First-principles data

Cd3Lu (Cmcm, #63) by r²SCAN => unit cell volume 359.0 Å³, number of atoms in the cell 16
Y4CS2 (Cmmm, #65) by PET-OMAD-S (machine-learned potential) => unit cell volume 307.9 Å³, number of atoms in the cell 14